The neutral Se vacancy (V_{Se}) in ordered Mg0.5Hg0.5Se in R3m (3a site (0, 0, 0.88), Se-rich conditions) was studied in r2SCAN+rVV10, where its unrelaxed E_form equals 2.64 eV and its Δμ_tot equals 0.0 Bohr magnetons. Within r²SCAN, the neutral Sc vacancy (V_{Sc}) in Sc2Mg2Cu2AuZn in P-4m2 (Sc-rich chemical potentials) is found to have an unrelaxed E_form of 2.84 eV and a Δμ_tot of 0.0 Bohr magnetons. Within r²SCAN, the neutral B vacancy (V_{B}) in Pt9Ga3B4 in P-62c (under boron-rich conditions, on the 2c site at fractional coordinates 1/3, 2/3, 0.25) is found to have an unrelaxed E_form of 0.83 eV and a Δμ_tot of 0.0 Bohr magnetons. Within r²SCAN, the neutral Zn vacancy (V_{Zn}) in La2PdZn3 in Pmm2 (zinc-rich environment, lattice site 1d at (x, y, z) = (0.5, 0.5, 0.15)) is found to have an unrelaxed E_form of 1.06 eV and a Δμ_tot of 0.0 Bohr magnetons. The neutral Sb vacancy (V_{Sb}) in hexagonal GST124 in R-3m (Sb-rich chemical potentials) was studied in r2SCAN+rVV10, where its unrelaxed E_form equals 1.00 eV. The neutral Tl vacancy (V_{Tl}) in Tl9SmTe6 in I4/m (2a site (0, 0, 0), Tl-rich conditions) was studied in r2SCAN+rVV10, where its unrelaxed E_form equals 0.95 eV. Within r²SCAN, the neutral La vacancy (V_{La}) in LaSc5Zn4 in P4/mmm (La-rich chemical potentials) is found to have an unrelaxed E_form of 1.79 eV and a Δμ_tot of 0.0 Bohr magnetons. Within r²SCAN, the neutral Te vacancy (V_{Te}) in Pd8Te in I4/mmm (Te-rich chemical potentials) is found to have an unrelaxed E_form of 2.71 eV and a Δμ_tot of 0.0 Bohr magnetons.